| compound | space group | method | result |
|---|---|---|---|
| TaBiV2O10 | P4, #75 | DFT (PBEsol) | volume of the conventional unit cell 186.1 Å³; number of formula units Z 1; volume per atom 13.30 Å³ |
| GeN | Pnnm | vdW-DF2 | volume of the conventional unit cell (8 atoms) 127.8 Å³; volume per atom 15.98 Å³ |
| MnGa2I8 | C2/m, #12 | r²SCAN+U+rVV10 | volume of the conventional unit cell 858.2 Å³; number of formula units Z 2; volume per atom 39.01 Å³ |
| Pt3S2Se4 | P-3m1, #164 | optB88-vdW | volume of the conventional unit cell 185.2 Å³; number of atoms in the cell 9; volume per atom 20.58 Å³ |
| Ag2ZnCl4 | I-42m, #121 | GFN1-xTB (tight binding) | volume of the conventional unit cell 402.0 Å³; number of atoms in the cell 14 |
| MoP | Cmcm, #63 | optB88-vdW | volume of the conventional unit cell (8 atoms) 114.8 Å³ |
| LiRuGe | P-3m1, #164 | r2SCAN meta-GGA | volume of the conventional unit cell (Z = 2) 79.86 Å³; volume per atom 13.31 Å³ |
| SOCl2 | P21/m, #11 | HSE06+D3(BJ) | volume of the conventional unit cell (8 atoms) 198.7 Å³ |
| La2Rh3Ni | R-3m | HSE06 hybrid DFT | volume of the conventional unit cell (hexagonal axes, 18 atoms) 321.2 Å³ |
| Pb6S2SeTe3 | Pmmm, #47 | r²SCAN+rVV10 | volume of the conventional unit cell 371.0 Å³; number of atoms in the cell 12; volume per atom 30.91 Å³ |
| TiTaRuAl | P4mm, #99 | DFT-LDA | volume of the conventional unit cell (4 atoms) 60.95 Å³; volume per atom 15.24 Å³ |
| Mn4Rh5Zn | P4/mmm | r2SCAN meta-GGA | volume of the conventional unit cell (Z = 1) 137.3 Å³ |
| CdMn7In16O32 | C2, #5 | r²SCAN+U | volume of the conventional unit cell 1477 Å³; number of atoms in the cell 112; volume per atom 13.19 Å³ |
| Mg8SnSiGe2 | I4/mmm, #139 | DFT-LDA | volume of the conventional unit cell 518.5 Å³; number of atoms in the cell 24; volume per atom 21.60 Å³ |
| Co8Fe4AlSi3 | Pm-3m, #221 | DFT (PBEsol) | volume of the conventional unit cell (16 atoms) 172.4 Å³ |
| Rb2CrF6 | Fm-3m, #225 | DFT (PBE) | volume of the conventional unit cell 643.9 Å³; number of formula units Z 4 |
| Na2CeCu2Te4 | C2/m | r²SCAN+rVV10 | volume of the conventional unit cell 490.7 Å³; number of formula units Z 2 |
| W2S3 | P21/m, #11 | SOGGA11 | volume of the conventional unit cell 161.7 Å³; number of atoms in the cell 10; volume per atom 16.17 Å³ |
| Sc2InN3 | Immm | DFT (PBE) | volume of the conventional unit cell 144.1 Å³; number of atoms in the cell 12; volume per atom 12.01 Å³ |
| Sc5Rh6Sn | Immm, #71 | r2SCAN meta-GGA | volume of the conventional unit cell (Z = 2) 395.5 Å³; volume per atom 16.48 Å³ |
| TiZnGa | P63/mmc, #194 | PET-MAD-S 1.6 (machine-learned potential) | volume of the conventional unit cell (6 atoms) 91.01 Å³ |
| Be2C | Fm-3m | DFT-LDA | volume of the conventional unit cell 77.62 Å³; number of atoms in the cell 12 |
| P-phase NaNbO3 | - | r²SCAN0 | volume of the conventional unit cell 464.8 Å³; number of formula units Z 8; volume per atom 11.62 Å³ |
| Cu4Zn | I4/m, #87 | DFT (PBE) | volume of the conventional unit cell 124.0 Å³; number of formula units Z 2; volume per atom 12.40 Å³ |
| HfCr3Pt12 | P4/mmm, #123 | r2SCAN meta-GGA | volume of the conventional unit cell 242.4 Å³; number of atoms in the cell 16 |
| Ti2Zn3Al3 | Pmmm, #47 | r²SCAN+rVV10 | volume of the conventional unit cell 118.3 Å³; number of formula units Z 1 |
| In3Ga3Sb5As | Cm | r2SCAN meta-GGA | volume of the conventional unit cell (Z = 2) 740.1 Å³ |
| RhAg2Cu3 | P3m1 | DFT (PBEsol) | volume of the conventional unit cell 81.88 Å³; number of formula units Z 1 |
| cubic perovskite CaRuO3 | - | RPBE | volume of the conventional unit cell (5 atoms) 62.07 Å³ |
| Cu4HfGeO8 | C2/m, #12 | DFT (PBEsol) | volume of the conventional unit cell 300.6 Å³; number of atoms in the cell 28; volume per atom 10.74 Å³ |
| CuGaBr4 | P-42c, #112 | r²SCAN+rVV10 | volume of the conventional unit cell 334.9 Å³; number of atoms in the cell 12 |
| Tl2LiMnH6 | P-3m1 | DFT (PBEsol) | volume of the conventional unit cell (10 atoms) 115.9 Å³; volume per atom 11.59 Å³ |